Simulation summary

According to r2SCAN, Sb5Se8 (F-43m) has a unit cell volume of 1656 Å³ and a number of atoms in the cell of 52.

According to r2SCAN, Y2IrSi2 (P4/mbm) has a cell volume (Z = 2) of 189.0 Å³.

According to SCAN, ScC2 (P6/mmm) has a unit-cell volume of 25.27 Å³, a number of atoms in the cell of 3 and a volume per atom of 8.424 Å³.

According to CHGNet 0.3.0 (machine-learned potential), Ir3Au (Cmmm) has a unit cell volume of 123.3 Å³ and a number of atoms in the cell of 8.

According to SevenNet-0 (machine-learned potential), In3Ag5O4 (C2/m) has a unit-cell volume (Z = 2) of 461.3 Å³ and a volume per atom of 19.22 Å³.

According to r2SCAN, NiIrO4 (P2/c) has a volume of the conventional unit cell of 119.4 Å³ and a number of atoms in the cell of 12.

According to r2SCAN, BaSrZn4O6 (C2/m) has a volume of the conventional unit cell of 308.1 Å³ and a number of formula units Z of 2.

At the r2SCAN level, H2TeO3 (P1) shows a volume of the conventional unit cell of 133.3 Å³, a number of atoms in the cell of 12 and a volume per atom of 11.11 Å³.

According to PET-OMAD-S (machine-learned potential), ScNbTe3 (R-3) has a cell volume (hexagonal axes, Z = 6) of 787.1 Å³.

At the r2SCAN level, TaRu4CN4 (P3m1) shows a unit cell volume (Z = 1) of 105.0 Å³.

At the LDA level, Ti10Ge3As3 (P-62m) shows a volume of the conventional unit cell (Z = 1) of 241.4 Å³ and a volume per atom of 15.09 Å³.

According to r²SCAN+rVV10, TlAgTe (P4/nmm) has a unit cell volume of 172.5 Å³ and a number of formula units Z of 2.

At the BEEF-vdW level, ScPtZn (P-62m) shows a volume of the conventional unit cell (Z = 3) of 161.1 Å³.

At the SG4 level, Pd3Sn4 (C2/m) shows a conventional cell volume (14 atoms) of 281.3 Å³.

According to r2SCAN, Be2SnGe2As2Te (P-4m2) has a unit cell volume of 181.6 Å³ and a number of atoms in the cell of 8.

At the PBE level, BiPd (P63/mmc) shows a volume of the unit cell of 93.13 Å³ and a number of formula units Z of 2.

At the PET-OMAD-S (machine-learned potential) level, CuGeAsTe (R3m) shows a volume of the conventional unit cell (hexagonal axes, Z = 3) of 292.2 Å³.

At the LDA level, corundum-type In2O3 (R-3c) shows a unit cell volume (hexagonal axes) of 373.3 Å³, a number of formula units Z of 6 and a volume per atom of 12.44 Å³.

At the PBEsol level, Ca5CdSn3 (R-3m) shows a unit-cell volume (hexagonal axes) of 1598 Å³, a number of formula units Z of 6 and a volume per atom of 29.60 Å³.

At the r2SCAN level, Hg2SeS (Cm) shows a conventional cell volume (16 atoms) of 444.3 Å³.

According to PBE+U, Cs3GdCl6 (Fm-3m) has a unit cell volume (Z = 4) of 1696 Å³ and a volume per atom of 42.39 Å³.

At the optB88-vdW level, rock-salt GaN shows a volume of the conventional unit cell (Z = 4) of 79.20 Å³ and a volume per atom of 9.900 Å³.

According to PBE, Ta4Cu5Al3 (Amm2) has a unit-cell volume (24 atoms) of 346.1 Å³.

At the PBEsol level, In2Ga2SbBi3 (Pm) shows a cell volume V of 216.0 Å³, a number of atoms in the cell of 8 and a volume per atom of 27.00 Å³.